Simulation summary

## CuBa2La2O6 (I4/mmm, tetragonal)
vdW-DF-C09 results
volume of the conventional unit cell: 366.3 Å³
number of formula units Z: 2
volume per atom: 16.65 Å³

## SnPbK2GeTe4 (Cm, monoclinic)
DFT-PBEsol results
volume of the conventional unit cell: 599.9 Å³
number of formula units Z: 2
volume per atom: 33.33 Å³

## Ta2Mo3 (R-3m)
EAM (force field) results
volume of the conventional unit cell (hexagonal axes, 15 atoms): 247.5 Å³

## Ga8P7As (Fmm2, orthorhombic)
GFN1-xTB (tight binding) results
volume of the conventional unit cell: 1451 Å³
number of formula units Z: 4